Computed values

- NiCuBr4 (Pc, no. 7): r2SCAN+U+rVV10 total magnetic moment 0.00 μB per formula unit
- AlBeRe3Si4 (Imm2, no. 44): r2SCAN total magnetic moment 0.00 μB per formula unit
- Nb2BaSi3O12 (P213, no. 198): r2SCAN total magnetic moment 0.00 μB per formula unit
- Cu2PtCo (P4mm, no. 99): PBEsol (remark: another spin order may be lower) total magnetic moment 1.91 μB per formula unit
- TlLiPo (R-3m, no. 166): r2SCAN+rVV10 total magnetic moment 0.00 μB per formula unit
- RuLiAs (P4/nmm, no. 129): r2SCAN total magnetic moment 0.00 μB per formula unit
- Ni3Rh3Fe (I4mm, no. 107): r2SCAN (remark: another spin order may be lower) total magnetic moment 7.91 μB per formula unit
- TiNiNa2O4 (P2/c, no. 13): r2SCAN+U total magnetic moment 0.00 μB per formula unit